DFT results

## Pb4SeS2Te (C2/m, monoclinic)
vdW-DF3-opt2 results
excess enthalpy over a mechanical mixture of C2/m Pb4S3Te and C2/m Pb4Se3Te: -1.844 meV per atom